Calculated properties

At the PET-MAD-S 1.6 (machine-learned potential) level, Ag5BiF8 (space group No. 12) shows a lowest optical phonon frequency at Γ (imaginary shown as negative) of -48.83 cm^-1.

At the MACE-MPA-0 (machine-learned potential) level, HfNbNiSi3 (space group Amm2) shows a lowest optical phonon frequency at Γ (imaginary shown as negative) of 103.9 cm^-1.